Within r2SCAN+SOC, electrons in the conduction band of Au2SrF8 (space group I422) is found to have a Seebeck coefficient at 300 K and a carrier concentration of 1e+18 cm⁻³ of -710 μV/K, a Seebeck coefficient at 300 K and a carrier concentration of 1e+19 cm⁻³ of -512 μV/K, a Seebeck coefficient at 300 K and a carrier concentration of 1e+20 cm⁻³ of -316 μV/K and a Seebeck coefficient at 300 K and a carrier concentration of 1e+21 cm⁻³ of -132 μV/K.

BaCoBr4 (space group I41/amd) was studied in r2SCAN+U+rVV10, where its conduction-band effective mass equals 15.00 m_e.

Sn2TeS (space group R-3m) was studied in DFT-HSE06, where its computed energy gap equals 0.00 eV.

A two-dimensional structure of 2H-tin(IV) sulfide (3 layers) was studied in PBEsol+D3, where its cleaving energy equals 0.43 J/m².

Within DFT-r2SCAN, a (1 1 0) slab of GaV6Si (space group Pm-3) (outermost layer a half-occupied layer of V, subsurface 2 V and GaSi) is found to have a workfunction of 3.95 eV.

Within DFT-r2SCAN, AcCuMgSe3 (space group P21/m) is found to have a Vzz at the Cu nucleus of 1.42 ×10²¹ V/m², a quadrupole asymmetry parameter for copper of 0.51, a magnitude of the Cu quadrupole coupling constant of 7.58 MHz, a frequency of the uppermost Cu NQR line of 3.95 MHz, a Vzz at the Mg nucleus of -0.67 ×10²¹ V/m² and a quadrupole asymmetry parameter for magnesium of 0.34.

Mg2Co3Si (space group R-3m) was studied in DFT-r2SCAN, where its log-log slope of magnetic moment versus volume equals 0.88 and its hydrostatic bulk modulus equals 128 GPa.

Within r2SCAN+rVV10, La8SbAs3Te4 (space group R-3m) is found to have a Te 5s partial density of states at the Fermi level per eV per Te atom of 0.002 and a Te 5p partial density of states at the Fermi level per eV per Te atom of 0.067.

CaN3H13B2 (space group P21/c) was studied in r2SCAN+rVV10, where its K/μ equals 2.23, its longitudinal speed of sound equals 4.60 km s⁻¹, its transverse sound velocity equals 2.44 km s⁻¹, its average acoustic velocity equals 2.72 km s⁻¹, its Debye temp. equals 402 K and its amorphous limit of the lattice thermal conductivity equals 1.3 W m-1 K-1.

SnCu4Mn (space group F-43m) was studied in DFT-r2SCAN, where its Mn 3d orbital occupancy per atom equals 5.5, its normalized first moment of the occupied Mn 3d projected density of states about EF equals -3.60 eV, its Cu 3d orbital occupancy per atom equals 9.8, its normalized first moment of the occupied Cu 3d projected density of states about EF equals -3.22 eV, its Sn 5s orbital occupancy per atom equals 1.5 and its normalized first moment of the occupied Sn 5s projected density of states about EF equals -7.98 eV.

Pd7P3 (space group R-3) was studied in DFT-r2SCAN, where its second-order elastic constant C15 equals -1.2 GPa.

Sn2NaSbBr8 (space group P2/m) was studied in r2SCAN+rVV10, where its electron mass 3° off the [101] direction equals 0.21 m_e, its electron mass 7° off the [10−1] direction equals 2.7 m_e and its b-axis electron effective mass equals 5.0 m_e.